tetragonal AlGaAs2(001) [zincblende (100)] with a cubic Cs2TeBr6(100) overlayer by r²SCAN+rVV10 with HSE06 band edges => valence offset (film less substrate) -1.81 eV, conduction offset (film less substrate) -1.12 eV